| Formula | Symmetry | Method | Total magnetization [μB per formula unit] |
|---|---|---|---|
| Eu$_2$CN$_2$F$_2$ | P$\bar{3}$m1, no. 164 | DFT (r2SCAN) | 14.0 |
| BaMg3SiN4 | I41/a | DFT (r2SCAN) | 0.00 |
| InPdNi$_4$P | P4/mmm, no. 123 | DFT (r2SCAN) | 0.00 |
| NiFe$_2$Mn | I4/mmm, no. 139 | HISS | 10.11 |